First-principles data

r²SCAN predicts that Ni9GeAs2 (space group P4/mmm) has a real permittivity ε′ at 633 nm of -15 and an imaginary permittivity ε″ at 633 nm of 26. r²SCAN predicts that BaSrZn2Ge2 (space group P-3m1) has a real permittivity ε′ at 633 nm of 4.1 and an imaginary permittivity ε″ at 633 nm of 20. r²SCAN predicts that TiTaCrRh (space group F-43m) has a real permittivity ε′ at 633 nm of 17 and an imaginary permittivity ε″ at 633 nm of 43. r²SCAN gives hexagonal HgPdPr (space group P-62m) a real permittivity ε′ at 633 nm of -1.4 and an imaginary permittivity ε″ at 633 nm of 16. r²SCAN gives tetragonal Pd3Ca2P4 (space group I4/mmm) a real permittivity ε′ at 633 nm of -8.2 and an imaginary permittivity ε″ at 633 nm of 13. r²SCAN gives Sc4Rh7Ge6 (space group Im-3m) a real permittivity ε′ at 633 nm of 5.8 and an imaginary permittivity ε″ at 633 nm of 28. r²SCAN predicts that λ-Fe2Mo has a real permittivity ε′ at 633 nm of 3.8 and an imaginary permittivity ε″ at 633 nm of 39. r²SCAN predicts that rhombohedral Sc8CP3S3 (space group R-3m) has a real permittivity ε′ at 633 nm of 4.5 and an imaginary permittivity ε″ at 633 nm of 3.6. r²SCAN predicts that NbMn4Ir (space group F-43m) has a real permittivity ε′ at 633 nm of 0.58 and an imaginary permittivity ε″ at 633 nm of 35. r²SCAN predicts that monoclinic Ti4N3 (space group C2/m) has a real permittivity ε′ at 633 nm of 0.14 and an imaginary permittivity ε″ at 633 nm of 20. r²SCAN gives orthorhombic AgSmAs2 (space group Pnma) a real permittivity ε′ at 633 nm of 11 and an imaginary permittivity ε″ at 633 nm of 18. r²SCAN predicts that hexagonal Zn2Au6Ag (space group P-62m) has a real permittivity ε′ at 633 nm of -13 and an imaginary permittivity ε″ at 633 nm of 8.7. r²SCAN predicts that tetragonal Rh2NdB2C (space group I4/mmm) has a real permittivity ε′ at 633 nm of 4.1 and an imaginary permittivity ε″ at 633 nm of 17. r²SCAN predicts that hexagonal InRhSc (space group P-62m) has a real permittivity ε′ at 633 nm of 5.6 and an imaginary permittivity ε″ at 633 nm of 17. r²SCAN gives orthorhombic RuNiMoW (space group Pmmm) a real permittivity ε′ at 633 nm of -1.6 and an imaginary permittivity ε″ at 633 nm of 36. r²SCAN gives BaIn2Ga (space group Amm2) a real permittivity ε′ at 633 nm of -3.0 and an imaginary permittivity ε″ at 633 nm of 29.